AuCu3-type ScGa3 by DFT (r2SCAN) → volume of the conventional unit cell (4 atoms) 67.56 Å³, volume per atom 16.89 Å³
Ga2AlN3 (space group Cmc21) by r2SCAN+rVV10 → conventional cell volume (Z = 4) 264.2 Å³, volume per atom 11.01 Å³